Calculated properties

r²SCAN+rVV10 gives CaPbMgCl₆ [P-31c] a main component Vzz of the EFG tensor at Ca of 0.86 ×10²¹ V/m², a Ca quadrupolar asymmetry parameter ηQ of 0.00, an absolute value of the nuclear quadrupole coupling constant of calcium of 0.847 MHz, a Ca NQR frequency ν_NQR (highest line) of 0.181 MHz, a main component Vzz of the EFG tensor at Pb of 0.44 ×10²¹ V/m² and a Pb quadrupolar asymmetry parameter ηQ of 0.00. r2SCAN gives a neutral P-on-As antisite (site 1 of 3) in InAl5P3As3 [P3m1] (36-atom cell) an average outward breathing displacement of the defect's nearest neighbours of -0.069 Å and a maximum atomic displacement in the host lattice of 0.072 Å. r²SCAN+U gives SrV₂O₅ [Pmmn] a B/G of 1.55, a speed of sound (longitudinal) of 5.60 km/s, a transverse speed of sound of 3.30 km/s, an average sound velocity of 3.65 km/s, a Debye temperature θD of 459 K and a minimum lattice thermal conductivity of 1.2 W m-1 K-1. evGW@r²SCAN gives ZnReO₃ [R-3] (fixed ZnMnO₃ cell) (remark: doubtful) a theoretical electronic band gap of 0.5 eV. r2SCAN gives Y₂NiAuC [P4/mmm] an average net Bader charge per Y atom of 1.76 e, an average net Bader charge per Ni atom of -0.19 e, an average net Bader charge per Au atom of -1.69 e and an average net Bader charge per C atom of -1.65 e. r2SCAN predicts that CrCoRu₂ [P4/mmm] has a net magnetization of 0.094 T and a spin polarization P at the Fermi energy of -11 %. HSE06+D3(BJ) gives Lu₂PbF₂ [R-3m] a theoretical electronic band gap of 0.0 eV. r2SCAN gives a (1 1 0)-oriented surface of lanthanum nickel borocarbide [I4/mmm] (spin polarization neglected) an E_vac − EF of 3.4 eV.